First-principles data

## CsCo2S3 in Cmcm
r2SCAN results
unit-cell volume (Z = 4): 609.8 Å³
volume per atom: 25.41 Å³

## YAgP in P-6m2
r2SCAN results
unit cell volume (3 atoms): 60.18 Å³

## Zn3InGaO6 in R3m
r2SCAN results
unit cell volume (hexagonal axes, Z = 3): 387.5 Å³

## In2SbBi in P4mm
LDA results
unit-cell volume (Z = 1): 112.4 Å³

## NbV3O10 in Pm
r²SCAN+D3(BJ) results
unit cell volume (Z = 1): 176.7 Å³

## double perovskite Cs2AgSbBr6 in Fm-3m
r2SCAN results
unit cell volume (Z = 4): 1420 Å³
volume per atom: 35.51 Å³

## HfCoNiSi2 in Cccm
PBEsol results
cell volume V: 261.4 Å³
number of formula units Z: 4

## Ta8C5 in R-3m
PBE results
unit-cell volume (hexagonal axes): 516.1 Å³
number of formula units Z: 3

## wolframite-type indium orthovanadate in P2/c
PBE results
cell volume V: 136.0 Å³
number of formula units Z: 2
volume per atom: 11.34 Å³

## IrNiGeSi in Pmn21
PBEsol results
unit cell volume: 110.2 Å³
number of formula units Z: 2

## NiPt in P2/m
r2SCAN results
volume of the conventional unit cell (12 atoms): 160.1 Å³

## Au2Sb2TeSe in P-1
r²SCAN+rVV10 results
volume of the conventional unit cell: 312.0 Å³
number of formula units Z: 2

## Rb5Te2Br in R3m
r2SCAN results
cell volume (hexagonal axes, 24 atoms): 1177 Å³

## Cs2TeS2 in Cmc21
r²SCAN+rVV10 results
cell volume V (Z = 4): 711.2 Å³

## Ga4As3F3 in Cm
r2SCAN results
volume of the unit cell: 371.7 Å³
number of formula units Z: 2
volume per atom: 18.59 Å³

## Pt2AgGa in I4/mmm
r²SCAN-L results
cell volume V: 125.5 Å³
number of formula units Z: 2